Computed values

[r²SCAN+rVV10] Bi1 Sc3 Te2 (space group I4/mmm, no. 139): hull distance = 52 meV/atom, E_coh = 4.52 eV per atom, total DOS at the Fermi energy = 0.62 per eV per atom, γ_band = 8.70 mJ/(mol K²), ρ = 6.45 g/cm³, formation energy with SOC = -1.141 eV per atom
[r²SCAN] Na4OI2 (space group I4/mmm): constant-volume heat capacity (Cv, 50 K) = 67.2 J/(mol K), constant-volume heat capacity (Cv, 100 K) = 117.6 J/(mol K), constant-volume heat capacity (Cv, 200 K) = 153.3 J/(mol K), constant-volume heat capacity (Cv, 298 K) = 163.8 J/(mol K), constant-volume heat capacity (Cv, 600 K) = 171.5 J/(mol K), constant-volume heat capacity (Cv, 1000 K) = 173.6 J/(mol K)
[r²SCAN] Y3AsS2 (space group Immm): hull distance = 0.0 meV/atom, E_coh = 5.66 eV per atom, total DOS at the Fermi energy = 0.38 per eV per atom, γ_band = 5.34 mJ/(mol K²), ρ = 5.03 g/cm³
[r²SCAN] H2 Mg1 Sc2 (space group I4/mmm, no. 139): hull distance = 0.0 meV/atom, E_coh = 3.36 eV per atom, total DOS at the Fermi energy = 0.33 per eV per atom, γ_band = 3.95 mJ/(mol K²), ρ = 2.64 g/cm³
[r²SCAN+rVV10] amorphous Si/Sr-doped Al2O3 (17 cation % Si and 5 cation % Sr) (remark: a learned potential made the glass): vibrational entropy at 300 K = 1.67 k_B per atom, zero-point energy (ZPE) = 92.2 meV/atom
[PET-MAD, harmonic, at constant volume, on a structure that the potential relaxed and DFT didn't] Ga2 Ni1 Sb3 (space group P3m1, no. 156): harmonic phonon heat capacity at 298 K calculated with a machine-learned potential = 142.8 J/(mol K)
[r²SCAN, quasi-harmonic to first order, at constant pressure, with the electrons' part, if any] Cr1 Zn5 (space group Cmmm, no. 65): r2SCAN isobaric heat capacity at 300 K = 150.6 J/(mol K)
[PBEsol+DMFT] Ni2 Se1 (space group Cmcm, no. 63), uniaxial strain ε = -1% along [001]: electronic specific heat coefficient C_el/T = 11.847 mJ/(mol K²)
[PBEsol+DMFT] Co1 Ni7 Si2 (space group I4/mmm, no. 139) (remark: not the ground state): electronic specific heat coefficient C_el/T = 97.99 mJ/(mol K²)
[r²SCAN] Al3 Pd2 Sc2 (space group C2/m, no. 12): hull distance = 46 meV/atom, E_coh = 4.67 eV per atom, total DOS at the Fermi energy = 0.60 per eV per atom, γ_band = 9.94 mJ/(mol K²), ρ = 5.22 g/cm³
[r²SCAN] Ba4 Cu3 O9 Sn1 (space group Pm-3n, no. 223): vibrational entropy at 50 K = 32 J/(mol K), vibrational entropy at 100 K = 122 J/(mol K), vibrational entropy at 200 K = 299 J/(mol K), vibrational entropy at 298 K = 435 J/(mol K), vibrational entropy at 600 K = 707 J/(mol K), vibrational entropy at 1000 K = 918 J/(mol K)
[r²SCAN] Al2 Y5 (space group Ibam, no. 72): hull distance = 69 meV/atom, E_coh = 4.19 eV per atom, total DOS at the Fermi energy = 0.82 per eV per atom, γ_band = 13.58 mJ/(mol K²), ρ = 4.21 g/cm³
[r²SCAN+rVV10] amorphous ITO (Sn:In = 63:37) (remark: a learned potential made the glass): vibrational entropy at 300 K = 2.47 k_B per atom, zero-point energy (ZPE) = 66.1 meV/atom
[PBEsol+DMFT] C1 Hf1 Nb1 Sb1 (space group P-3m1, no. 164): electronic specific heat coefficient C_el/T = 4.768 mJ/(mol K²)
[r²SCAN] Ag3In with Cu on 3 of 15 Ag sites and Sn on 1 of 5 In sites: relative volume of formation = -6.06 %, enthalpy of formation = 0.00162 eV/atom, E(compound) − E(competing phases) = 0.044 eV/atom
[PBEsol+DMFT] Al1 Rh2 W1 (space group P4/mmm, no. 123): electronic specific heat coefficient C_el/T = 2.556 mJ/(mol K²)